Calculated properties

6H-SiC (P63mc) by r²SCAN+rVV10 => calculated bandgap energy 2.35 eV; vs measured: band gap = 3.02 eV (6H, indirect)
Na4Ag (I41/a) by DFT (r2SCAN) => color coordinate L* 94, redness (a*) 0.00, CIELAB b* (+ yellow, − blue) 6, chroma C* 6
LaCu2Si2 (I4/mmm) by DFT (r2SCAN) => bulk modulus 113 GPa
β-TiCl3 (P63/mcm) by hybrid DFT (HSE06) => magnitude of the largest Ti magnetic moment within atomic spheres 0.72 μ_B